DFT results

[r2SCANh] monoclinic aluminium molybdate: conventional cell volume = 2024 Å³, number of formula units Z = 8
[r2SCAN] magnesium zinc selenide (Mg5ZnSe6) in Cmmm: conventional cell volume (24 atoms) = 483.6 Å³, volume per atom = 20.15 Å³
[r2SCAN] Ca-Ni-Sn compound CaNi9Sn2 in P4/mbm: conventional cell volume = 323.3 Å³, number of formula units Z = 2, volume per atom = 13.47 Å³
[MS-B86bl] Co-Ni-Al compound CoNiAl in P3m1 (remark: doubtful): conventional cell volume (6 atoms) = 73.00 Å³
[r2SCAN+rVV10] Lu-Pd-Bi compound Lu5Pd2Bi in I4/mcm: conventional cell volume = 765.1 Å³, number of formula units Z = 4, volume per atom = 23.91 Å³
[HISS] InGaSbP in P4/nmm: conventional cell volume = 180.8 Å³, number of formula units Z = 2, volume per atom = 22.60 Å³
[r2SCAN] strontium indium oxide (Sr3In4O9) in R32: conventional cell volume (hexagonal axes, 48 atoms) = 703.9 Å³, volume per atom = 14.66 Å³
[SevenNet-0 (machine-learned potential)] colquiriite lithium calcium aluminium fluoride: conventional cell volume (Z = 2) = 217.8 Å³, volume per atom = 12.10 Å³